crystal, space group, method, result
Sc-Ag-Ga compound Sc₅Ag₄Ga, #123, r²SCAN, states at the Fermi level per eV per atom of its element (Sc 3d) 0.91; states at the Fermi level per eV per atom of its element (Ag 4d) 0.068; states at the Fermi level per eV per atom of its element (Ga 4s) 0.023; states at the Fermi level per eV per atom of its element (Ga 4p) 0.27
Cr-Pd-Ag compound Cr₂Pd₉Ag, #123, r²SCAN, states at the Fermi level per eV per atom of its element (Cr 3d) 1.77; states at the Fermi level per eV per atom of its element (Pd 4d) 1.27; states at the Fermi level per eV per atom of its element (Ag 4d) 0.13
CaFeIrSi2, I-4m2, r²SCAN, states at the Fermi level per eV per atom of its element (Ca 3d) 0.21; states at the Fermi level per eV per atom of its element (Fe 3d) 0.90; states at the Fermi level per eV per atom of its element (Ir 5d) 0.29; states at the Fermi level per eV per atom of its element (Si 3p) 0.15
copper manganese tungsten selenide (Cu₆MnWSe₈), #115, r²SCAN, states at the Fermi level per eV per atom of its element (Cu 3d) 0.12; states at the Fermi level per eV per atom of its element (Mn 3d) 0.55; states at the Fermi level per eV per atom of its element (W 5d) 0.11; states at the Fermi level per eV per atom of its element (Se 4p) 0.25
Mg-Ru compound Mg₄Ru, #87, r²SCAN, states at the Fermi level per eV per atom of its element (Ru 4d) 0.80
strontium gold zinc germanide (SrAuZn₂Ge), #107, r²SCAN, states at the Fermi level per eV per atom of its element (Sr 4d) 0.41; states at the Fermi level per eV per atom of its element (Au 5d) 0.060; states at the Fermi level per eV per atom of its element (Zn 3d) 0.007; states at the Fermi level per eV per atom of its element (Ge 4s) 0.027; states at the Fermi level per eV per atom of its element (Ge 4p) 0.32
Pd-Cu-Ag-Au compound PdCuAgAu, #99, r²SCAN, states at the Fermi level per eV per atom of its element (Pd 4d) 0.25; states at the Fermi level per eV per atom of its element (Cu 3d) 0.14; states at the Fermi level per eV per atom of its element (Ag 4d) 0.050; states at the Fermi level per eV per atom of its element (Au 5d) 0.058
sodium protactinium zirconium telluride (Na₃Pa₂ZrTe₆), #12, r²SCAN+rVV10, states at the Fermi level per eV per atom of its element (Pa 6d) 0.43; states at the Fermi level per eV per atom of its element (Pa 5f) 2.05; states at the Fermi level per eV per atom of its element (Zr 4d) 0.79; states at the Fermi level per eV per atom of its element (Te 5s) 0.003; states at the Fermi level per eV per atom of its element (Te 5p) 0.040
Ti-Fe-Pd-Ga compound TiFePdGa, #216, r²SCAN, states at the Fermi level per eV per atom of its element (Ti 3d) 0.61; states at the Fermi level per eV per atom of its element (Fe 3d) 0.54; states at the Fermi level per eV per atom of its element (Pd 4d) 0.20; states at the Fermi level per eV per atom of its element (Ga 4s) 0.019; states at the Fermi level per eV per atom of its element (Ga 4p) 0.19
BaSbTeO6, P312, r²SCAN, states at the Fermi level per eV per atom of its element (Ba 5d) 0.072; states at the Fermi level per eV per atom of its element (Sb 5s) 0.039; states at the Fermi level per eV per atom of its element (Sb 5p) 0.005; states at the Fermi level per eV per atom of its element (Te 5s) 0.85; states at the Fermi level per eV per atom of its element (Te 5p) 0.005; states at the Fermi level per eV per atom of its element (O 2p) 0.29
Mn-Pd-In compound MnPd₁₂In₃, #123, r²SCAN, states at the Fermi level per eV per atom of its element (Mn 3d) 0.21; states at the Fermi level per eV per atom of its element (Pd 4d) 0.70; states at the Fermi level per eV per atom of its element (In 5s) 0.16; states at the Fermi level per eV per atom of its element (In 5p) 0.14
V₄BC₂, #63, r²SCAN, states at the Fermi level per eV per atom of its element (V 3d) 0.72; states at the Fermi level per eV per atom of its element (B 2p) 0.057; states at the Fermi level per eV per atom of its element (C 2p) 0.052
V-Au compound V₃Au₂, #139, r²SCAN, states at the Fermi level per eV per atom of its element (V 3d) 0.82; states at the Fermi level per eV per atom of its element (Au 5d) 0.095
yttrium rhodium silicide (Y₃RhSi₂), #62, r²SCAN, states at the Fermi level per eV per atom of its element (Y 4d) 0.49; states at the Fermi level per eV per atom of its element (Rh 4d) 0.41; states at the Fermi level per eV per atom of its element (Si 3p) 0.34
Co-Cu compound CoCu, #166, r²SCAN, states at the Fermi level per eV per atom of its element (Co 3d) 0.56; states at the Fermi level per eV per atom of its element (Cu 3d) 0.11
Pd12PtZn3, P4/mmm, r²SCAN, states at the Fermi level per eV per atom of its element (Pd 4d) 1.31; states at the Fermi level per eV per atom of its element (Pt 5d) 1.74; states at the Fermi level per eV per atom of its element (Zn 3d) 0.015
titanium ruthenium silicide (Ti₆RuSi₂), #189, r²SCAN, states at the Fermi level per eV per atom of its element (Ti 3d) 1.07; states at the Fermi level per eV per atom of its element (Ru 4d) 0.39; states at the Fermi level per eV per atom of its element (Si 3p) 0.17
Ta-Mn-Pt compound Ta₄MnPt₅, #123, r²SCAN, states at the Fermi level per eV per atom of its element (Ta 5d) 0.51; states at the Fermi level per eV per atom of its element (Mn 3d) 0.13; states at the Fermi level per eV per atom of its element (Pt 5d) 0.20
Mn-V-Sn compound Mn₂VSn, #225, r²SCAN, states at the Fermi level per eV per atom of its element (Mn 3d) 0.092; states at the Fermi level per eV per atom of its element (V 3d) 0.32; states at the Fermi level per eV per atom of its element (Sn 5s) 0.009; states at the Fermi level per eV per atom of its element (Sn 5p) 0.098
Zr-Nb-Al compound Zr₄NbAl₃, #12, r²SCAN, states at the Fermi level per eV per atom of its element (Zr 4d) 0.92; states at the Fermi level per eV per atom of its element (Nb 4d) 1.30; states at the Fermi level per eV per atom of its element (Al 3p) 0.24
orthorhombic CaFeO₃, -, r²SCAN+U, states at the Fermi level per eV per atom of its element (Ca 3d) 0.005; states at the Fermi level per eV per atom of its element (Fe 3d) 0.12; states at the Fermi level per eV per atom of its element (O 2p) 0.14
V4Mo2Al3, C2/m, r²SCAN, states at the Fermi level per eV per atom of its element (V 3d) 1.02; states at the Fermi level per eV per atom of its element (Mo 4d) 0.95; states at the Fermi level per eV per atom of its element (Al 3p) 0.15
Cr-Mn-Pt compound CrMnPt₁₄, #123, r²SCAN, states at the Fermi level per eV per atom of its element (Cr 3d) 1.43; states at the Fermi level per eV per atom of its element (Mn 3d) 0.21; states at the Fermi level per eV per atom of its element (Pt 5d) 1.19
niobium boride (NbB), #62, r²SCAN, states at the Fermi level per eV per atom of its element (Nb 4d) 0.35; states at the Fermi level per eV per atom of its element (B 2p) 0.046
calcium palladium arsenide (Ca₃Pd₄As₄), #47, r²SCAN, states at the Fermi level per eV per atom of its element (Ca 3d) 0.19; states at the Fermi level per eV per atom of its element (Pd 4d) 0.30; states at the Fermi level per eV per atom of its element (As 4s) 0.027; states at the Fermi level per eV per atom of its element (As 4p) 0.40
Y2IrGa3, Cm, r²SCAN, states at the Fermi level per eV per atom of its element (Y 4d) 0.74; states at the Fermi level per eV per atom of its element (Ir 5d) 0.49; states at the Fermi level per eV per atom of its element (Ga 4s) 0.041; states at the Fermi level per eV per atom of its element (Ga 4p) 0.35
filled skutterudite PrRu₄P₁₂, -, r²SCAN, states at the Fermi level per eV per atom of its element (Pr 5d) 0.072; states at the Fermi level per eV per atom of its element (Ru 4d) 0.21; states at the Fermi level per eV per atom of its element (P 3p) 0.24
Mn-Pd-Ag compound MnPd₂Ag, #123, r²SCAN, states at the Fermi level per eV per atom of its element (Mn 3d) 0.18; states at the Fermi level per eV per atom of its element (Pd 4d) 0.15; states at the Fermi level per eV per atom of its element (Ag 4d) 0.065
Sc-V-Pt compound ScVPt₆, #123, r²SCAN, states at the Fermi level per eV per atom of its element (Sc 3d) 0.090; states at the Fermi level per eV per atom of its element (V 3d) 0.76; states at the Fermi level per eV per atom of its element (Pt 5d) 0.59
erbium copper silicide (ErCu₂Si₂), #139, r²SCAN, states at the Fermi level per eV per atom of its element (Er 5d) 0.36; states at the Fermi level per eV per atom of its element (Cu 3d) 0.077; states at the Fermi level per eV per atom of its element (Si 3p) 0.21
Mg-Pd-Pt compound Mg₈PdPt₂, #71, r²SCAN, states at the Fermi level per eV per atom of its element (Pd 4d) 0.11; states at the Fermi level per eV per atom of its element (Pt 5d) 0.13
YPd3Ga2, P63/mmc, r²SCAN, states at the Fermi level per eV per atom of its element (Y 4d) 0.56; states at the Fermi level per eV per atom of its element (Pd 4d) 0.24; states at the Fermi level per eV per atom of its element (Ga 4s) 0.065; states at the Fermi level per eV per atom of its element (Ga 4p) 0.36